First-principles data

1. CoBrCl (Pmn21, orthorhombic): r2SCAN volume of the conventional unit cell (Z = 2) 130.6 Å³
2. InSbS3 (Pnma, orthorhombic): r2SCAN+rVV10 volume of the conventional unit cell (20 atoms) 473.4 Å³, volume per atom 23.67 Å³
3. AgBi2SbTe4 (I4/mmm, tetragonal): HISS volume of the conventional unit cell (16 atoms) 493.2 Å³
4. Ba7CuFe8As16O44 (Pm, monoclinic): HSE06 volume of the conventional unit cell 1226 Å³, number of atoms in the cell 76, volume per atom 16.13 Å³
5. Na3TaS4 (P-43m, cubic): PET-MAD-S 1.6 (machine-learned potential) volume of the conventional unit cell 325.2 Å³, number of formula units Z 1
6. SmPtAl (Pnma, orthorhombic): r2SCAN volume of the conventional unit cell (Z = 4) 244.1 Å³, volume per atom 20.34 Å³
7. YLu5Ru4Ni2 (I4/mmm, tetragonal): BEEF-vdW volume of the conventional unit cell 452.7 Å³, number of atoms in the cell 24
8. BaAuH3 (R3m, rhombohedral): LDA volume of the conventional unit cell (hexagonal axes, 15 atoms) 220.7 Å³
9. MnF6 (P-1, triclinic): r2SCAN+U+rVV10 volume of the conventional unit cell 83.65 Å³, number of formula units Z 1
10. ordered Na2AuP0.5Sb0.5 (Amm2, orthorhombic): HSE06 volume of the conventional unit cell 383.6 Å³, number of atoms in the cell 16
11. ordered RuPdSi1.5Ge0.5 (Pm, monoclinic): PET-OMat-S (machine-learned potential) volume of the conventional unit cell (8 atoms) 116.5 Å³, volume per atom 14.56 Å³
12. ZnCd2Al2Se6 (P1, triclinic): r2SCAN volume of the conventional unit cell (Z = 1) 291.0 Å³
13. MgHf2 (C2/m, monoclinic): r2SCAN volume of the conventional unit cell (6 atoms) 135.2 Å³, volume per atom 22.53 Å³
14. Sr2AuAs (Fm-3m, cubic): HSE06 volume of the conventional unit cell 445.7 Å³, number of atoms in the cell 16
15. CaMg2H6 (P4/mmm): LDA volume of the conventional unit cell (9 atoms) 100.7 Å³
16. fcc Pd: r2SCAN volume of the conventional unit cell 59.93 Å³, number of atoms in the cell 4
17. Ag4Au5Zn (P4/mmm, tetragonal): r2SCAN volume of the conventional unit cell 170.2 Å³, number of atoms in the cell 10, volume per atom 17.02 Å³
18. ordered Mg0.75Zn0.25O (P-6m2, hexagonal): LAK volume of the conventional unit cell (8 atoms) 89.66 Å³, volume per atom 11.21 Å³
19. HfPd2Cu (Pmmn, orthorhombic): PET-MAD-S 1.6 (machine-learned potential) volume of the conventional unit cell (8 atoms) 121.6 Å³, volume per atom 15.20 Å³
20. B1 AlN: PBE volume of the conventional unit cell 68.09 Å³, number of atoms in the cell 8
21. Nb6MoMn (I4/mmm, tetragonal): r2SCAN volume of the conventional unit cell (16 atoms) 272.6 Å³
22. L21 MnFe2Ga: OFR2 (remark: not the ground state) volume of the conventional unit cell 176.6 Å³, number of formula units Z 4, volume per atom 11.04 Å³
23. Y2BiO3Cl3 (P21/m, monoclinic): PBE0 volume of the conventional unit cell 366.1 Å³, number of atoms in the cell 18
24. Ni2RhTe4 (P-1): r2SCAN volume of the conventional unit cell 151.4 Å³, number of formula units Z 1
25. CaNbVO6 (Cm, monoclinic): PBEsol (remark: doubtful: the cells may differ in a second way, such as a distortion that only some of them made, so their differences needn't come from the stated change) volume of the conventional unit cell 231.2 Å³, number of formula units Z 2, volume per atom 12.84 Å³
26. HfMoCN (P3m1, trigonal): PW91 volume of the conventional unit cell 44.56 Å³, number of formula units Z 1
27. Hf3TaSe8 (R-3m, rhombohedral): rev-vdW-DF2 volume of the conventional unit cell (hexagonal axes, Z = 3) 885.7 Å³
28. YZrTiNi9 (R3m): PBEsol volume of the conventional unit cell (hexagonal axes, Z = 3) 461.5 Å³
29. TiAgGa (P63/mmc, hexagonal): PBEsol volume of the conventional unit cell (6 atoms) 95.69 Å³
30. PtCuAsS2 (Cmc21): PET-MAD-S 1.6 (machine-learned potential) volume of the conventional unit cell 352.2 Å³, number of atoms in the cell 20, volume per atom 17.61 Å³
31. AlNiPt2 (P4/mmm, tetragonal): HSE06 (remark: doubtful) volume of the conventional unit cell (Z = 1) 54.64 Å³
32. Ta3HfNbC5 (Cm, monoclinic): MACE-MPA-0 (machine-learned potential) volume of the conventional unit cell (Z = 2) 239.8 Å³